| compound | space group | functional | energy above hull [meV/atom] | density [g/cm³] | formation energy with spin-orbit coupling [eV/atom] |
|---|---|---|---|---|---|
| CrSn2V3(PO4)6 | P1, triclinic | r2SCAN+U | 54 | 3.68 | -2.386 |